DFT results

orthorhombic Ra₅Ag₁₀HfGe₄S₂₀ (I222) by r²SCAN -> magnetic moment per formula unit 0.00 μB
orthorhombic TaV₂In (Cmcm) by r²SCAN -> magnetic moment per formula unit 0.00 μB
cubic In₂MnHgF₆ (Fm3̄m) by OFR2 (remark: another spin order may be lower) -> magnetic moment per formula unit 3.0 μB
NaAgSb (P4/nmm) by r²SCAN -> magnetic moment per formula unit 0.00 μB